Nb2Mo5 in Fmmm; PBEsol; unit-cell volume (Z = 4) 444.7 Å³
NiCo2Al2 in P3m1; MACE-MPA-0 (machine-learned potential); unit-cell volume 66.09 Å³; number of atoms in the cell 5
trigonal CsPb2CoO6 in P-31m, trigonal; r2SCAN+rVV10; unit-cell volume 188.7 Å³; number of formula units Z 1
rhombohedral BiRuLa2O6 in R3, rhombohedral; PET-OMat-S (machine-learned potential) (remark: doubtful: the cell's symmetry or starting geometry may have kept it from a lower structure); unit-cell volume (hexagonal axes, 30 atoms) 454.2 Å³; volume per atom 15.14 Å³
MgSnN2 in R3m; PBE; unit-cell volume (hexagonal axes) 173.6 Å³; number of formula units Z 3
monoclinic Sb2Ga2SSe5 in Cm, monoclinic; r2SCAN+D3(BJ); unit-cell volume 485.9 Å³; number of formula units Z 2
hexagonal LiScAsH in P-6m2, hexagonal; PBE; unit-cell volume (4 atoms) 51.40 Å³
rhombohedral Li3SbS3 in R3c, rhombohedral; r2SCAN; unit-cell volume (hexagonal axes) 837.1 Å³; number of formula units Z 6